Calculated properties

Compound; Symmetry; Theory; Result
RhIrGa2; P4/mmm; r2SCAN meta-GGA; "volume of the conventional unit cell 54.76 Å³; number of atoms in the cell 4"
RbSnInCl6; P312, #149; HSE06 hybrid DFT; volume of the conventional unit cell (9 atoms) 312.3 Å³
Y3Te2Se2; C2/m, #12; r2SCAN meta-GGA; volume of the conventional unit cell (14 atoms) 416.8 Å³
A15 Mo3Si; Pm-3n; PBE+D3; volume of the conventional unit cell (Z = 2) 114.6 Å³
Pr3SbTe2; Immm; r2SCAN+rVV10; "volume of the conventional unit cell 393.0 Å³; number of formula units Z 2; volume per atom 32.75 Å³"
BaMg2Ru2O7; I4/mmm, #139; r2SCAN meta-GGA; "volume of the conventional unit cell (24 atoms) 274.8 Å³; volume per atom 11.45 Å³"
Y3Ni2RhSb3; Imm2; DFT (PBEsol); "volume of the conventional unit cell 383.0 Å³; number of atoms in the cell 18; volume per atom 21.28 Å³"
tetragonal lead titanium oxide; -; DFT (PBEsol); volume of the conventional unit cell (5 atoms) 63.28 Å³
gudmundite (FeSbS); -; DFT (PBEsol); volume of the conventional unit cell (Z = 4) 191.8 Å³
C6H8O4Zn; P2/c, #13; r2SCAN+rVV10; volume of the conventional unit cell (Z = 4) 687.0 Å³
Y4Zr3O12; P1, #1; r2SCAN meta-GGA; "volume of the conventional unit cell 250.4 Å³; number of atoms in the cell 19; volume per atom 13.18 Å³"
Sr2CuSbO6; Fm-3m, #225; SevenNet-0 (machine-learned potential); "volume of the conventional unit cell 512.4 Å³; number of atoms in the cell 40"